Simulation summary

BiGaNb2Rh2 [I-42d]; r2SCAN; electron effective mass m*: 0.31 m_0